Simulation summary

Task: estimate the HSE06 hybrid DFT result for conduction-band electrons in scheelite-type neodymium arsenate.
Answer: thermopower S with 1e+18 carriers/cm³ at room temperature -480 uV/K, thermopower S with 1e+19 carriers/cm³ at room temperature -301 uV/K, thermopower S with 1e+20 carriers/cm³ at room temperature -194 uV/K and thermopower S with 1e+21 carriers/cm³ at room temperature -89 uV/K

Q: What does r²SCAN + SOC give for holes in the valence band of HgCdS2 [R3m, no. 160] (remark: The undoped crystal's own electrons and holes change the coefficient by 10 μV/K or more up to 10¹⁸ per cm³ at 600 K and up to 10¹⁹ at 900 K, and the second set's often at heavier doping and lower temperature too. Those values, of which some even have their sign reversed, hang on the gap, and on giving electrons and holes the same relaxation time. r2SCAN usually makes a gap too narrow. HSE06 gives these bands a gap of 1.11 eV)?
A: The thermopower S with 1e+18 carriers/cm³ at room temperature is 556 uV/K, the thermopower S with 1e+19 carriers/cm³ at room temperature is 361 uV/K, the thermopower S with 1e+20 carriers/cm³ at room temperature is 185 uV/K and the thermopower S with 1e+21 carriers/cm³ at room temperature is 60 uV/K.

Q: What does HSE06 + SOC give for holes in the valence band of pekovite (SrSi2B2O8) (remark: The holes are so heavy that they may hop rather than move in bands, which the calculation assumes)?
A: The thermopower S with 1e+18 carriers/cm³ at room temperature is 809 uV/K, the thermopower S with 1e+19 carriers/cm³ at room temperature is 610 uV/K, the thermopower S with 1e+20 carriers/cm³ at room temperature is 412 uV/K and the thermopower S with 1e+21 carriers/cm³ at room temperature is 213 uV/K.

Task: estimate the r²SCAN + SOC result for holes in the valence band of orthorhombic distrontium germanide [Pnma, no. 62] (remark: The undoped crystal's own electrons and holes change the coefficient by 10 μV/K or more up to 10¹⁸ per cm³ at 600 K and up to 10¹⁹ at 900 K, and the second set's often at heavier doping and lower temperature too. Those values, of which some even have their sign reversed, hang on the gap, and on giving electrons and holes the same relaxation time. r2SCAN usually makes a gap too narrow).
Answer: thermopower S with 1e+18 carriers/cm³ at room temperature 552 uV/K, thermopower S with 1e+19 carriers/cm³ at room temperature 355 uV/K, thermopower S with 1e+20 carriers/cm³ at room temperature 169 uV/K and thermopower S with 1e+21 carriers/cm³ at room temperature 38 uV/K

Q: What does r²SCAN + SOC give for electrons in RbBiSiS4 [P21/c]?
A: The thermopower S with 1e+18 carriers/cm³ at room temperature is -553 uV/K, the thermopower S with 1e+19 carriers/cm³ at room temperature is -356 uV/K, the thermopower S with 1e+20 carriers/cm³ at room temperature is -166 uV/K and the thermopower S with 1e+21 carriers/cm³ at room temperature is -28 uV/K.

Task: estimate the HSE06 + SOC result for holes in the valence band of AgIrS2 [P21/m, no. 11].
Answer: thermopower S with 1e+18 carriers/cm³ at room temperature 643 uV/K, thermopower S with 1e+19 carriers/cm³ at room temperature 445 uV/K, thermopower S with 1e+20 carriers/cm³ at room temperature 248 uV/K and thermopower S with 1e+21 carriers/cm³ at room temperature 67 uV/K

Task: estimate the HSE06 + SOC result for holes in the valence band of Mg2ZnTe3 [Cc, no. 9].
Answer: thermopower S with 1e+18 carriers/cm³ at room temperature 512 uV/K, thermopower S with 1e+19 carriers/cm³ at room temperature 316 uV/K, thermopower S with 1e+20 carriers/cm³ at room temperature 141 uV/K and thermopower S with 1e+21 carriers/cm³ at room temperature 38 uV/K

Q: What does r²SCAN + SOC give for holes in the valence band of LaZr3F15 [R3m, no. 160] (remark: The holes are so heavy that they may hop rather than move in bands, which the calculation assumes)?
A: The thermopower S with 1e+18 carriers/cm³ at room temperature is 758 uV/K, the thermopower S with 1e+19 carriers/cm³ at room temperature is 559 uV/K, the thermopower S with 1e+20 carriers/cm³ at room temperature is 360 uV/K and the thermopower S with 1e+21 carriers/cm³ at room temperature is 159 uV/K.